Crystal; Space group; Theory; Result
tetragonal Ta2Mo3; I4/mmm, No. 139; r2SCAN; volume of the unit cell (Z = 2) 164.8 Å³
rhombohedral Ba3Ag2; R-3, No. 148; r²SCAN+rVV10; "cell volume V (hexagonal axes) 1793 Å³; number of atoms in the cell 45"
triclinic CuPO3F; P-1, No. 2; r²SCAN+U; "unit-cell volume 478.8 Å³; number of atoms in the cell 36"
monoclinic MnCoPd2Ni2; P2/m, No. 10; r2SCAN; "volume of the conventional unit cell 76.48 Å³; number of formula units Z 1; volume per atom 12.75 Å³"
hexagonal Y3CuSiSe7; P6_3, No. 173; HSE06; "volume of the unit cell (24 atoms) 551.0 Å³; volume per atom 22.96 Å³"
MnRh; Pm-3m; PBE; conventional cell volume (Z = 1) 27.91 Å³
cubic RbBaHgBi; F-43m, No. 216; PBEsol; "volume of the unit cell 594.2 Å³; number of atoms in the cell 16"
tetragonal Ba4Ga4SnSe12; P-42_1c, No. 114; optB88-vdW; "unit cell volume 1239 Å³; number of atoms in the cell 42"
monoclinic BaTi5O11; P2_1/c, No. 14; PBE+D3; unit cell volume (Z = 4) 806.5 Å³
tetragonal ordered MgS0.5Se0.25Te0.25; I-42m, No. 121; vdW-DF3-opt2; volume of the unit cell (16 atoms) 417.0 Å³
triclinic Mg5Zn3WSi3O17; P1, No. 1; r2SCAN; "cell volume (Z = 1) 319.0 Å³; volume per atom 11.00 Å³"
monoclinic AsSeCl; C2/m, No. 12; PET-OMat-S+D3(BJ) (machine-learned potential); cell volume V (12 atoms) 292.1 Å³
tetragonal CdIn2SnAs4; I-42m, No. 121; LDA; unit cell volume (Z = 2) 434.1 Å³
trigonal Cu2Al3; P-3m1, No. 164; PET-OMat-S (machine-learned potential); "unit cell volume (5 atoms) 74.38 Å³; volume per atom 14.88 Å³"
orthorhombic MnFeCo14; Cmmm, No. 65; r2SCAN; unit cell volume (32 atoms) 357.1 Å³
monoclinic ordered ZrSe0.75Te1.25; Pm, No. 6; rev-vdW-DF2; "volume of the unit cell 343.0 Å³; number of atoms in the cell 12; volume per atom 28.58 Å³"
orthorhombic NaPbMgInSe4; Imma, No. 74; r²SCANh; "unit cell volume (Z = 4) 776.0 Å³; volume per atom 24.25 Å³"
orthorhombic MgHf2O5; Cmcm, No. 63; LAK; "volume of the unit cell 425.0 Å³; number of atoms in the cell 32"
monoclinic Ca2TiTaO6; P2_1/c, No. 14; r2SCAN; conventional cell volume (Z = 2) 235.6 Å³
monoclinic ordered PbS0.25Te0.25Se0.5; P2_1/m, No. 11; PBEsol; "unit cell volume (16 atoms) 459.7 Å³; volume per atom 28.73 Å³"
trigonal MgZn2O3; P3m1, No. 156; rigid-ion Morse (force field); conventional cell volume (Z = 1) 70.82 Å³
rhombohedral Mg2Cu3Si; R-3m, No. 166; PBEsol; "conventional cell volume (hexagonal axes, 18 atoms) 251.3 Å³; volume per atom 13.96 Å³"
B2 TiCu; -; r2SCAN; "unit cell volume 28.74 Å³; number of formula units Z 1"
cubic Cr3Pt; Pm-3m, No. 221; rMS-RPBEl; "volume of the conventional unit cell 49.24 Å³; number of formula units Z 1"